| Compound | Space group | Theory | Remark | Result | measured |
|---|---|---|---|---|---|
| Ba2YCu3O6F | Pmmm | r2SCAN | - | energy above hull 65 meV/atom; cohesive energy 5.12 eV/atom; density 6.26 g/cm³ | - |
| LaTiNbO₆ | Pna2₁ | r2SCAN | - | energy above hull 0.0 meV/atom; cohesive energy 6.96 eV/atom; density 5.50 g/cm³ | - |
| diiodine hexaoxide | P1̄ | r2SCAN+rVV10 | - | energy above hull 113 meV/atom; cohesive energy 2.65 eV/atom; density 5.42 g/cm³; formation energy with spin-orbit coupling -0.130 eV/atom | - |
| Rb₃K₃Te₂S₄ | P6̄2m | r2SCAN+rVV10 | - | energy above hull 30 meV/atom; cohesive energy 2.94 eV/atom; density 2.92 g/cm³; formation energy with spin-orbit coupling -1.062 eV/atom | - |
| Ba₃Sc₂AmO₉ | P3̄m1 | r2SCAN | - | energy above hull 0.0 meV/atom; cohesive energy 6.00 eV/atom; density 6.67 g/cm³; formation energy with spin-orbit coupling -3.252 eV/atom | - |
| Mg₄FeO₅ | P1̄ | r2SCAN+U | - | energy above hull 9 meV/atom; density 4.07 g/cm³ | - |
| Ca₃Te₂S | P3̄m1 | r2SCAN+rVV10 | - | energy above hull 46 meV/atom; cohesive energy 4.52 eV/atom; density 3.93 g/cm³; formation energy with spin-orbit coupling -2.061 eV/atom | - |
| K3AgCo2Br8 | P-3m1 | r2SCAN+U+rVV10 | - | energy above hull 62 meV/atom; density 3.63 g/cm³ | - |
| FrNiPS₄ | I4/mcm | r2SCAN+rVV10 | - | energy above hull 55 meV/atom; density 3.35 g/cm³; formation energy with spin-orbit coupling -0.708 eV/atom | - |
| Pr₆CoBr₁₀ | P1̄ | r2SCAN+rVV10 | 4f levels left out | energy above hull 0.0 meV/atom; density 4.92 g/cm³; net moment without 4f moments 0.00 μB per formula unit | - |
| ZrSnF₆ | Cmme | r2SCAN+rVV10 | - | energy above hull 7 meV/atom; cohesive energy 5.31 eV/atom; density 4.88 g/cm³; formation energy with spin-orbit coupling -3.463 eV/atom | ZrSnF6 (phase not stated): density = 4.21 g/cm³ (298 K) |
| NaCa₂ReO₆ | P2₁/c | r2SCAN | - | energy above hull 0.0 meV/atom; cohesive energy 5.51 eV/atom; density 5.15 g/cm³; formation energy with spin-orbit coupling -2.518 eV/atom | - |